First-principles data

We ran hybrid DFT (HSE06) on KMnP₂S₇ (space group #5) (remark: another spin order may be lower) and found that its total spin moment is 4.00 μB/formula unit.
We ran DFT (r2SCAN) on UHg₂ (space group #191) (remark: other calculations of this phase find no net moment) and found that its total spin moment per formula unit is 3.34 μB.
We ran DFT (r2SCAN) on HfTa3C4 (space group Pm-3m) and found that its total spin moment is 0.00 μB/formula unit.
When Ba2CoOsO6 (space group Fm-3m) is calculated with DFT (r2SCAN) (remark: not the ground state), the total magnetization is 4.75 μB per formula unit.
We ran DFT (r2SCAN) on rock-salt manganous oxide (remark: in its own antiferromagnetic order) and found that its net magnetic moment is 0.00 μB/formula unit.
We ran DFT (r2SCAN) on Ac₂TlGe₂ (space group #127) and found that its magnetic moment per formula unit is 0.00 μB.
We ran r2SCAN+rVV10 on RuFe2Pd (space group P4/mmm) (remark: doubtful) and found that its magnetic moment is 0.00 μB/formula unit.
We ran hybrid DFT (HSE06) on MgAu₂O₄ (space group #88) and found that its net moment per formula unit is 0.00 μB.